DFT results

crystal & space group & system & method & median free path (heat carriers) [nm] & median speed (heat carriers) [km/s] & median lifetime (heat carriers) [ps] \\
\hline
Na5AuO4 & C2/m, no. 12 & at 600 K & DFT-r2SCAN & 13 & 2.7 & 4.7 \\
LaAs2P3 & P21/m & at 300 K & DFT-r2SCAN & 12 & 2.2 & 6.4 \\
Zr2FePtBi2 & I-42d, no. 122 & at 600 K & DFT-r2SCAN & 29 & 2.1 & 12 \\
indium sesquiselenide & R-3c, no. 167 & at 300 K & r²SCAN+rVV10 & 24 & 1.8 & 12 \\
Tb2GeB2O8 & Pbcn, no. 60 & at 300 K & DFT-r2SCAN & 56 & 2.7 & 17 \\
MgCr5Se8 & F-43m, no. 216 & at 300 K & DFT-r2SCAN & 38 & 2.3 & 15 \\
K2Mn3Te4 & Ibam, no. 72 & at 300 K & r²SCAN+rVV10 & 13 & 1.5 & 8.7 \\
calcium-ferrite-type CaGa2O4 & - & at 600 K & DFT-r2SCAN & 9.5 & 3.8 & 2.4 \\